Task: estimate the DFT (r2SCAN) result for GeS₄Se₄V₄ (F-43m, No. 216).
Answer: E_hull 74 meV per atom, cohesive energy of the solid 4.32 eV/atom, electronic density of states at the Fermi level N(E_F) 0.39 per eV per atom, unrenormalised electronic heat capacity coefficient 12.0 mJ/(mol K²) and ρ 4.72 g/cm³

Task: estimate the PBEsol+DMFT result for the (110) surface of Ru4FeIr4 (I4/mmm) (11.3 Å film).
Answer: Sommerfeld coefficient γ 50.247 mJ/(mol K²)

Task: estimate the DFT (r2SCAN) result for CoMoTi₂ (P4/mmm, No. 123).
Answer: E_hull 62 meV per atom, cohesive energy of the solid 5.13 eV/atom, electronic density of states at the Fermi level N(E_F) 0.68 per eV per atom, unrenormalised electronic heat capacity coefficient 6.36 mJ/(mol K²) and ρ 7.22 g/cm³

Task: estimate the PBEsol+DMFT result for CuGeF6 (P3).
Answer: Sommerfeld coefficient γ 17.800 mJ/(mol K²)

Q: What does PBEsol+DMFT give for the (111) surface of Ca2Rh6B (Fm-3m) (4.7 Å film)?
A: The Sommerfeld coefficient γ is 30.006 mJ/(mol K²).

Q: What does DFT (r2SCAN) give for CrRh6Ir (P4/mmm)?
A: The E_hull is 24 meV per atom, the cohesive energy of the solid is 5.48 eV/atom, the electronic density of states at the Fermi level N(E_F) is 0.95 per eV per atom, the unrenormalised electronic heat capacity coefficient is 18.00 mJ/(mol K²), the ρ is 13.03 g/cm³ and the SOC-corrected formation energy is -0.075 eV/atom.

Task: estimate the DFT (r2SCAN) result for Ag₄AuGa₃Sr₂ (P-4m2, No. 115).
Answer: E_hull 90 meV per atom, cohesive energy of the solid 3.01 eV/atom, electronic density of states at the Fermi level N(E_F) 0.43 per eV per atom, unrenormalised electronic heat capacity coefficient 10.2 mJ/(mol K²), ρ 7.58 g/cm³ and SOC-corrected formation energy -0.313 eV/atom

Task: estimate the PET-MAD, harmonic, on a structure that the potential relaxed and DFT didn't result for Ge₂SiSr₂ (P4₂/mcm, No. 132).
Answer: upper edge divided by lower edge of the lowest-frequency gap in the phonon spectrum computed with a machine-learning force field (1 without a gap) 1.2, zero-point energy from a machine-learned potential 27.1 meV per atom and vibrational entropy at 298 K by a learned potential 189.0 J/(mol K)

Task: estimate the DFT (PBEsol) result for B3P2Bi (P3m1).
Answer: lowest optical phonon frequency at Γ (imaginary shown as negative) 49.79 cm⁻¹, orientation-averaged linear thermal expansion coefficient α_L(300 K) 3.466 ppm/°C, average Grüneisen parameter at 300 K 0.664, constant-pressure heat capacity at 300 K 103.20 J/(mol K) and entropy at 298.15 K 103.92 J/(mol K)

Q: What does DFT (r2SCAN) give for BiInTi₆ (Amm2, No. 38)?
A: The E_hull is 9 meV per atom, the cohesive energy of the solid is 4.28 eV/atom, the electronic density of states at the Fermi level N(E_F) is 0.74 per eV per atom, the unrenormalised electronic heat capacity coefficient is 13.84 mJ/(mol K²), the ρ is 6.85 g/cm³ and the SOC-corrected formation energy is -0.169 eV/atom.

Task: estimate the DFT (r2SCAN) result for Gd3WO6Cl3 (P63/m).
Answer: 50 K vibrational entropy 29 J/(mol K), 100 K vibrational entropy 98 J/(mol K), 200 K vibrational entropy 225 J/(mol K), 298 K vibrational entropy 322 J/(mol K), 600 K vibrational entropy 525 J/(mol K) and 1000 K vibrational entropy 684 J/(mol K)

Q: What does r2SCAN+rVV10 give for amorphous Se-As-Ga-Ge (28 at.% As, 12 at.% Ga and 11 at.% Ge, balance Se) (remark: a learned potential made the glass)?
A: The vibrational entropy at 300 K is 4.69 k_B per atom and the zero-point vibrational energy is 27.9 meV per atom.

Task: estimate the PBEsol+DMFT result for BNiPt₂Y (P4/mmm, No. 123).
Answer: Sommerfeld coefficient γ 8.330 mJ/(mol K²)

Q: What does DFT (r2SCAN) give for Ge₃La₂Ni₄P (P4mm, No. 99)?
A: The E_hull is 16 meV per atom, the cohesive energy of the solid is 4.95 eV/atom, the electronic density of states at the Fermi level N(E_F) is 0.62 per eV per atom, the unrenormalised electronic heat capacity coefficient is 14.7 mJ/(mol K²) and the ρ is 7.51 g/cm³.

Task: estimate the PBEsol+DMFT result for Zr3V2Se10 (C2/m).
Answer: Sommerfeld coefficient γ 84.24 mJ/(mol K²)

Q: What does r2SCAN+rVV10 give for amorphous AlN (remark: a learned potential made the glass)?
A: The vibrational entropy at 300 K is 1.37 k_B per atom and the zero-point vibrational energy is 94.9 meV per atom.

Q: What does a learned potential, quasi-harmonic to first order, at constant pressure, without any electrons' part, on a structure that the potential relaxed and DFT didn't give for N₅Sr₂Zr₃ (P2₁/m, No. 11)?
A: The C_p at 300 K (MLIP) is 205 J/(mol K).

Q: What does DFT (r2SCAN) give for Cu₂InZn (P4/mmm, No. 123)?
A: The E_hull is 77 meV per atom, the cohesive energy of the solid is 2.93 eV/atom, the electronic density of states at the Fermi level N(E_F) is 0.17 per eV per atom, the unrenormalised electronic heat capacity coefficient is 1.56 mJ/(mol K²) and the ρ is 8.81 g/cm³.

Q: What does r2SCAN, harmonic give for Fe₃Ge₂In (P6/mmm, No. 191)?
A: The ratio of the frequencies just above and just below the lowest phonon gap in r2SCAN (1 for a gapless spectrum) is 1, the zero-point energy (r2SCAN) is 34.0 meV per atom and the r2SCAN vibrational entropy at 298 K is 189.0 J/(mol K).

Q: What does DFT (r2SCAN) give for SrMgZn17 (R3m)?
A: The E_hull is 86 meV per atom, the cohesive energy of the solid is 1.60 eV/atom, the electronic density of states at the Fermi level N(E_F) is 0.29 per eV per atom, the unrenormalised electronic heat capacity coefficient is 12.9 mJ/(mol K²) and the ρ is 6.75 g/cm³.

Task: estimate the DFT (r2SCAN) result for Pt2AuZn2 (P4/mbm).
Answer: E_hull 91 meV per atom, cohesive energy of the solid 3.96 eV/atom, electronic density of states at the Fermi level N(E_F) 0.26 per eV per atom, unrenormalised electronic heat capacity coefficient 3.05 mJ/(mol K²), ρ 15.42 g/cm³ and SOC-corrected formation energy -0.387 eV/atom

Q: What does DFT (r2SCAN) give for BaCa3Rh (Pmma)?
A: The E_hull is 17 meV per atom, the cohesive energy of the solid is 2.97 eV/atom, the electronic density of states at the Fermi level N(E_F) is 0.54 per eV per atom, the unrenormalised electronic heat capacity coefficient is 6.40 mJ/(mol K²) and the ρ is 3.12 g/cm³.

Task: estimate the DFT (r2SCAN) result for HfIrLa (P4/nmm, No. 129).
Answer: E_hull 0.0 meV per atom, cohesive energy of the solid 6.58 eV/atom, electronic density of states at the Fermi level N(E_F) 1.14 per eV per atom, unrenormalised electronic heat capacity coefficient 8.04 mJ/(mol K²), ρ 11.53 g/cm³ and SOC-corrected formation energy -0.780 eV/atom

Task: estimate the PET-MAD, harmonic, on a structure that the potential relaxed and DFT didn't result for IrSe₆SnTe (P-31c, No. 163).
Answer: upper edge divided by lower edge of the lowest-frequency gap in the phonon spectrum computed with a machine-learning force field (1 without a gap) 1, zero-point energy from a machine-learned potential 24.5 meV per atom and vibrational entropy at 298 K by a learned potential 353.7 J/(mol K)